DFT results

## rosiaite-type SrSb2O6
r2SCAN results
volume of the conventional unit cell: 130.9 Å³
number of formula units Z: 1

## Ca2CrF6 [Imma]
PBE results
volume of the conventional unit cell: 516.6 Å³
number of atoms in the cell: 36
volume per atom: 14.35 Å³

## AcRhGe3 [I4mm]
r2SCAN results
volume of the conventional unit cell: 207.1 Å³
number of atoms in the cell: 10

## Ba2NiAl [R3m]
r2SCAN results
volume of the conventional unit cell (hexagonal axes): 444.7 Å³
number of formula units Z: 3
volume per atom: 37.06 Å³

## SrSnN2 [P4/nmm]
optB88-vdW results
volume of the conventional unit cell: 139.1 Å³
number of formula units Z: 2

## Sr3TiRuO7 [I4mm]
r2SCAN results
volume of the conventional unit cell (24 atoms): 311.8 Å³

## LuMgHf2N4 [Imma]
r2SCAN results
volume of the conventional unit cell: 377.3 Å³
number of formula units Z: 4

## TlAg2IF2 [P21/m]
r2SCAN results
volume of the conventional unit cell: 267.4 Å³
number of atoms in the cell: 12

## cubic Cs3Sb [Fm-3m]
r2SCAN results
volume of the conventional unit cell (Z = 4): 783.7 Å³

## SnPb4SeTe4 [C2/m]
PBEsol results
volume of the conventional unit cell: 637.7 Å³
number of formula units Z: 2
volume per atom: 31.89 Å³

## AlB5N6 [Amm2]
PBE+D3(BJ) results
volume of the conventional unit cell (Z = 2): 235.9 Å³

## MnGe [P63/mmc]
r2SCAN results
volume of the conventional unit cell: 65.16 Å³
number of atoms in the cell: 4